Simulation summary

r2SCAN+rVV10 predicts that CsAsP2Se7 in C2 has an As NQCC (absolute value) of 10.5 MHz, a highest NQR transition frequency for As of 5.52 MHz, a V$_{zz}$ at the P nucleus of 2.58 ×10²¹ V/m² and an asymmetry parameter of the electric field gradient at P of 0.37.

DFT (r2SCAN) predicts that orthorhombic La-Mg-Ru compound LaMg$_2$Ru in Cmcm has a Mg NQCC (absolute value) of 4.91 MHz, a highest NQR transition frequency for Mg of 1.47 MHz, a V$_{zz}$ at the Ru nucleus of 11.3 ×10²¹ V/m², an asymmetry parameter of the electric field gradient at Ru of 0.08, a Ru NQCC (absolute value) of 126 MHz and a highest NQR transition frequency for Ru of 37.7 MHz.

r2SCAN+rVV10 predicts that Rb2Ti2Se5 in C2/c has a Ti NQCC (absolute value) of 13.4 MHz and a highest NQR transition frequency for Ti of 2.81 MHz.

r2SCAN+rVV10 gives MnZrTe3 in P21/m a Zr NQCC (absolute value) of 22.3 MHz and a highest NQR transition frequency for Zr of 6.32 MHz.